DFT results

According to DFT-r2SCAN, ReO(PO4) (C2/c, No. 15) has a mass per unit volume of 5.87 g/cm³, an energy above the convex hull of competing phases of 22 meV/atom and an energy of cohesion of 5.57 eV atom⁻¹.
At the DFT-r2SCAN level, CsO3Cl (R3m, No. 160) shows an average electron effective mass of 1.40 mₑ.
According to DFT-r2SCAN, BaLaTiMoO6 (C2/m, No. 12) has a largest atom-resolved magnetic moment of 1.36 μB, a J_s of 0.00 T and a ferromagnetic stabilization energy relative to the lowest competing magnetic order of -112.2 meV per magnetic atom.
According to DFT-r2SCAN, CoRhGe (Cmcm) has a net spin moment of 0.00 Bohr magnetons per atom.
According to rev-vdW-DF2, a sheet of alpha-GeSe (Pnma) (1 layer) has an energy of cleavage of 0.48 J/m².
According to DFT-r2SCAN, Ti2C (Fd-3m) has a ΔE_f of -0.75 eV atom⁻¹.
According to r2SCAN, of the electrons alone, at long wavelengths, SrMg2Cl6 (P-31m, No. 162) has a birefringence δ of 0.013 and an index of refraction of 1.653.
According to r2SCAN+D4, BiCl3 (bismuth trichloride) (Pca2_1, No. 29) has a net spin moment of 0.00 Bohr magnetons per atom.
According to DFT-r2SCAN, Hf2TaC2N (P-3m1) (remark: without LO-TO splitting) has a top zone-centre optical mode of 639 cm^-1.
According to DFT-PBE, V2O2BrCl (R3) has a mass per unit volume of 3.60 g/cm³, an energy above the convex hull of competing phases of 151 meV/atom and an energy of cohesion of 4.91 eV atom⁻¹.
According to DFT-PBEsol, YNi2P2 (I4/mmm, No. 139) has a c-axis resistivity–mean free path product of 12.89 10⁻¹⁶ Ω m².
According to time-dependent LDA, Os2B3 (P63/mmc) has a main EELS peak energy (TDDFT) of 29.1 eV.